r²SCAN0 gives CoB in Pnma a volume of the unit cell (8 atoms) of 61.76 Å³ and a volume per atom of 7.720 Å³.